Simulation summary

1. Nb<sub>2</sub>Si [I4/mcm]: anisotropic Eliashberg theory in r2SCAN anisotropic Migdal–Eliashberg critical temperature T<sub>c</sub> calculated with r²SCAN 0.4 K
2. aluminum diboride (AlB<sub>2</sub>) [P6/mmm]: anisotropic Eliashberg theory in r2SCAN anisotropic Migdal–Eliashberg critical temperature T<sub>c</sub> calculated with r²SCAN 4.2 K
3. C<sub>3</sub>Nb<sub>2</sub>Ti [I4/mmm]: anisotropic Eliashberg theory in r2SCAN anisotropic Migdal–Eliashberg critical temperature T<sub>c</sub> calculated with r²SCAN 8.5 K
4. B<sub>3</sub>Cr<sub>5</sub> [I4/mcm]: anisotropic Eliashberg theory in r2SCAN anisotropic Migdal–Eliashberg critical temperature T<sub>c</sub> calculated with r²SCAN 4.2 K
5. Ge<sub>2</sub>Tc<sub>5</sub>W<sub>2</sub> [I4/mmm]: anisotropic Eliashberg theory in r2SCAN anisotropic Migdal–Eliashberg critical temperature T<sub>c</sub> calculated with r²SCAN 8.5 K